formula & space group & theory & calculated E_g [eV] \\
\hline
RbAgPuBr₆ & P-31c, no. 163 & HSE06 & 1.4 \\